Simulation summary

r2SCAN meta-GGA run on Cu₄Au₃ in R-3m, rhombohedral finished: cell volume (hexagonal axes, Z = 3) = 306.8 Å³
r2SCAN+rVV10 run on BiNiSe in F-43m, cubic finished: cell volume (Z = 4) = 252.1 Å³
r2SCAN+rVV10 run on NaZn2GaTe4 in I-42m finished: unit cell volume = 491.2 Å³, number of atoms in the cell = 16
vdW-DF3-opt2 run on La₂PtN₂ in Fmmm, orthorhombic finished: unit cell volume = 353.5 Å³, number of formula units Z = 4
r2SCAN meta-GGA run on B2 CoAl in Pm-3m, cubic finished: volume of the unit cell (2 atoms) = 22.50 Å³, volume per atom = 11.25 Å³
r2SCAN+rVV10 run on PtV₂Ge₄ in R-3m, rhombohedral finished: conventional cell volume (hexagonal axes, 21 atoms) = 351.6 Å³, volume per atom = 16.74 Å³
r2SCAN meta-GGA run on Cd₂HgS₃ in I-4m2, tetragonal finished: unit cell volume (12 atoms) = 308.3 Å³
PET-OMAD-S (machine-learned potential) run on galena (PbS) in Fm-3m finished: cell volume (Z = 4) = 205.9 Å³
r2SCAN meta-GGA run on La₂SbS₅Br in Pnma, orthorhombic finished: volume of the unit cell = 890.3 Å³, number of formula units Z = 4
PET-OMAD-S+D3(BJ) (machine-learned potential) run on Li2SnS2Se in Cmc21 finished: cell volume = 521.1 Å³, number of atoms in the cell = 24
r2SCAN meta-GGA run on Yb₃Zn₃Bi₄ in I-43d, cubic finished: unit-cell volume (40 atoms) = 1032 Å³
r2SCAN meta-GGA run on Ba2PdGe3 in Fmmm finished: volume of the conventional unit cell (48 atoms) = 1305 Å³
r2SCAN meta-GGA run on Sc₄NbGa₃ in I4/mcm, tetragonal finished: unit cell volume = 617.3 Å³, number of formula units Z = 4
r2SCAN meta-GGA run on ZrMoMn in Imma, orthorhombic finished: unit cell volume = 203.3 Å³, number of formula units Z = 4
r2SCAN+rVV10 run on rock-salt HfC in Fm-3m, cubic finished: conventional cell volume = 99.28 Å³, number of formula units Z = 4, volume per atom = 12.41 Å³
PET-OMat-S (machine-learned potential) run on ZrSn3S8 in R-3m finished: volume of the conventional unit cell (hexagonal axes, 36 atoms) = 876.5 Å³, volume per atom = 24.35 Å³
LDA+U run on cubic CaTiO₃ in Pm-3m, cubic finished: unit cell volume = 55.73 Å³, number of atoms in the cell = 5
r2SCAN meta-GGA run on Ca2NpO5 in C2/c finished: unit cell volume (32 atoms) = 480.6 Å³
r2SCAN meta-GGA run on TaIr in Pmma, orthorhombic finished: unit-cell volume (4 atoms) = 63.80 Å³
RPBE run on cubic perovskite CaSnO3 in Pm-3m finished: unit cell volume = 69.86 Å³, number of formula units Z = 1, volume per atom = 13.97 Å³
GGA-PBEsol run on PbMoO₃Se in Amm2, orthorhombic finished: unit cell volume (Z = 2) = 217.3 Å³
HSE06 hybrid DFT run on ScRuIn₅ in P4/mmm, tetragonal finished: unit cell volume (Z = 1) = 152.7 Å³, volume per atom = 21.81 Å³
r2SCAN meta-GGA run on La₂Co₃Ni in R-3m, rhombohedral (remark: doubtful: it relaxed to a cell whose proportions differ from the given one's by over 8%) finished: unit-cell volume (hexagonal axes, Z = 3) = 304.2 Å³
r2SCAN meta-GGA run on WMoSe₆ in P3m1, trigonal finished: unit-cell volume = 761.9 Å³, number of formula units Z = 3